Cs3SF [Pm-3m] by DSH → imaginary part of the refractive index at 589 nm 0.000
Lu3ScSb4 [Pm-3m], -1.5% uniaxial strain along [111] by GGA-PBEsol (remark: doubtful) → imaginary part of the refractive index at 589 nm 2.202